Simulation summary

## ScPb$_{2}$NbO$_{6}$ in No. 38
MACE-MPA-0 (machine-learned potential) results
unit cell volume: 290.8 Å³
number of formula units Z: 2

## Ga$_{5}$AlN$_{6}$ in No. 157
GFN1-xTB (tight binding) results
unit cell volume (12 atoms): 154.2 Å³
volume per atom: 12.85 Å³

## red lead (Pb$_{3}$O$_{4}$) in No. 55
r²SCAN results
unit cell volume: 238.4 Å³
number of atoms in the cell: 14

## Ca$_{5}$Si$_{2}$N$_{6}$ in No. 12
r²SCAN results
unit cell volume (Z = 2): 370.2 Å³

## Ba$_{7}$Fe$_{7}$F$_{34}$ in No. 12
r2SCAN+U results
unit cell volume: 1462 Å³
number of atoms in the cell: 96

## CaTi$_{4}$Se$_{8}$ in No. 166
PBE results
unit cell volume (hexagonal axes, 39 atoms): 951.5 Å³

## YFeIrSi$_{2}$ in No. 119
PBEsol results
unit cell volume: 153.9 Å³
number of formula units Z: 2

## Ce$_{2}$Pt$_{2}$In in No. 127
r²SCAN results
unit cell volume: 235.8 Å³
number of atoms in the cell: 10

## Nb$_{7}$Ni in No. 166
GFN1-xTB (tight binding) results
unit cell volume (hexagonal axes): 893.2 Å³
number of formula units Z: 6
volume per atom: 18.61 Å³

## Li2EuGe in Pmmn
r²SCAN results
unit cell volume: 176.2 Å³
number of atoms in the cell: 8
volume per atom: 22.03 Å³

## CsVTeSe$_{2}$ in No. 2
PBEsol results
unit cell volume: 314.0 Å³
number of formula units Z: 2

## ScAuAg in No. 107
MACE-MPA-0 (machine-learned potential) results
unit cell volume (6 atoms): 113.4 Å³

## Gd$_{8}$Ti$_{7}$O$_{24}$ in No. 2
r²SCAN results
unit cell volume (Z = 1): 465.7 Å³

## cupric oxide (CuO) in No. 131
r²SCAN results
unit cell volume (4 atoms): 42.93 Å³

## Sc$_{3}$HfC$_{3}$ in No. 221
r2SCAN+rVV10 results
unit cell volume: 99.12 Å³
number of formula units Z: 1

## Ca$_{4}$PNBr$_{2}$ in No. 10
r2SCAN+SOC results
unit cell volume: 190.0 Å³
number of atoms in the cell: 8

## Hf$_{3}$ZrO$_{8}$ in No. 115
MACE-MPA-0 (machine-learned potential) results
unit cell volume: 136.8 Å³
number of formula units Z: 1

## Mo4InAlC2 in P-6m2
r²SCAN results
unit cell volume (8 atoms): 111.4 Å³

## Eu$_{5}$Pd$_{2}$ in No. 15
r²SCAN results
unit cell volume: 887.6 Å³
number of formula units Z: 4

## Nb2MoIrO8 in Imm2
PBEsol results
unit cell volume: 270.0 Å³
number of atoms in the cell: 24

## Li2Pt in Fm-3m
r²SCAN results
unit cell volume: 204.4 Å³
number of formula units Z: 4

## orthorhombic O3 Pb1 Pt1 in Cmcm
MACE-MPA-0 (machine-learned potential) results
unit cell volume: 277.5 Å³
number of formula units Z: 4

## 3C-gallium phosphide
PBE results
unit cell volume (8 atoms): 167.9 Å³
volume per atom: 20.99 Å³

## PtCu in No. 221
PET-OMat-S (machine-learned potential) results
unit cell volume: 27.46 Å³
number of atoms in the cell: 2

## NiMn2O4 in Cm
r2SCAN+U results
unit cell volume: 299.3 Å³
number of formula units Z: 4

## HgZnSe2 in P3m1
SevenNet-l3i5 (machine-learned potential) results
unit cell volume (4 atoms): 108.6 Å³

## WTeO$_{6}$ in No. 148
r2SCAN+U results
unit cell volume (hexagonal axes): 291.1 Å³
number of atoms in the cell: 24
volume per atom: 12.13 Å³

## PdRuSbTe$_{3}$ in No. 4
r2SCAN+rVV10 results
unit cell volume (Z = 2): 274.4 Å³

## Li$_{2}$TaNbO$_{6}$ in No. 148
MACE-MPA-0 (machine-learned potential) results
unit cell volume (hexagonal axes): 330.8 Å³
number of formula units Z: 3

## calcium hafnate (CaHfO$_{3}$) in No. 74
PET-MAD-S 1.6 (machine-learned potential) results
unit cell volume: 256.8 Å³
number of formula units Z: 4

## CuTiRuO$_{6}$ in No. 102
r²SCAN results
unit cell volume (Z = 2): 184.5 Å³

## Hg$_{4}$TeSe$_{3}$ in No. 215
LDA results
unit cell volume: 236.4 Å³
number of formula units Z: 1